Calculated properties

layered LiVO2 by revPBE (remark: in its own antiferromagnetic order) → net magnetic moment 0.00 μB/formula unit
TlTbTe2 [R-3m] by r2SCAN+rVV10 (remark: 4f moments left out) → magnetic moment per formula unit 0.00 μB
RbTaW6S14 [No. 174] by r2SCAN+rVV10 → net moment 0.00 μB/formula unit
Tl4AgZn3F12 [Im-3m] by r2SCAN → magnetic moment 0.00 μB/formula unit